DFT results

compound, symmetry, system, functional, remark, result
LiPrGe2, "Pnma, no. 62", -, r2SCAN, -, Fermi-level DOS projected onto Pr 5d orbitals (per eV per Pr atom) 0.60; Fermi-level DOS projected onto Ge 4s orbitals (per eV per Ge atom) 0.017; Fermi-level DOS projected onto Ge 4p orbitals (per eV per Ge atom) 0.18
"a-B0.478C0.076N0.446:H (8 at.% H, ρ = 2.928 g/cm³)", -, -, r2SCAN+rVV10, a learned potential made the glass; the glass is under strong stress, Cahill-Pohl minimum thermal conductivity at 300 K 1.9 W m⁻¹ K⁻¹; high-temperature k_min from the Cahill model 4.7 W m⁻¹ K⁻¹; longitudinal sound speed c_L 13.4 km s⁻¹; shear sound velocity 7.89 km s⁻¹
C2/m MnPS3(001) on Fm-3m K2Se(111), -, -, r2SCAN+rVV10 with HSE06 band edges, -, ΔE_v (MnPS3 relative to K2Se) -2.02 eV; ΔE_c (MnPS3 relative to K2Se) -1.99 eV
(10-10)-oriented Pb3Sn3S2Se4 surface, "P-3m1, no. 164", film thickness 3.6 Å, PBEsol, -, surface EA 3.9 eV